First-principles data

r2SCAN run on Pr2Si2O7 (P21/c) finished: distance to the next valence band = 0.00 eV
r2SCAN run on TbCl2F (C2/c) finished: distance to the next valence band = 0.04 eV
r2SCAN+rVV10 run on BiTe2Br4 (P-1) finished: distance to the next valence band = 0.01 eV
r2SCAN+rVV10 run on C9H3Cl3N4O5 (P21, no. 4) finished: distance to the next valence band = 0.00 eV
r2SCAN+rVV10 run on Ca3Bi2Te6 (R-3m, no. 166) finished: distance to the next valence band = 0.45 eV
r2SCAN+rVV10 run on C8H18N10S2 (P-1) finished: distance to the next valence band = 0.22 eV
r2SCAN run on KDP-type ammonium dihydrogen arsenate finished: distance to the next valence band = 0.00 eV
r2SCAN run on BaSr2(PO4)2 (R-3m, no. 166) finished: distance to the next valence band = 0.00 eV
r2SCAN+rVV10 run on C8H12ClNO6 (P-1, no. 2) finished: distance to the next valence band = 0.00 eV
r2SCAN+rVV10 run on Na3MgIn3Cl8 (R-3m, no. 166) finished: distance to the next valence band = 0.00 eV
r2SCAN run on octalithium plumbate (Li8PbO6) (R-3, no. 148) finished: distance to the next valence band = 0.00 eV
r2SCAN+rVV10 run on ZnN4H8Te (P21) finished: distance to the next valence band = 0.00 eV